When Ge9Si (I-4) is calculated with GFN1-xTB (tight binding), the volume of the unit cell is 482.2 Å³ and the number of formula units Z is 2.